* La3Cu4 [Cmcm]: DFT (r2SCAN) calculated bandgap energy 0.00 eV
* YCu4Zn2 [I4/mmm], (100) surface, 15.9 Å film: N12 calculated bandgap energy 0.00 eV
* MgVP4O12 [C2/c]: hybrid DFT (HSE06) calculated bandgap energy 3.92 eV
* Ba2(AsO4)F [P4/nmm]: DFT (r2SCAN) calculated bandgap energy 4.66 eV
* MnCoPtNi [P-1]: hybrid DFT (HSE06) calculated bandgap energy 0.00 eV
* Mg8NiGa2 [C2/m]: DFT (r2SCAN) calculated bandgap energy 0.00 eV
* ZrTiBr8 [P2]: r2SCAN+D3(BJ)-ATM calculated bandgap energy 2.09 eV
* CoPdO3 [R3], R3 order with 62% unlike pairs: DFT (LDA) calculated bandgap energy 0.00 eV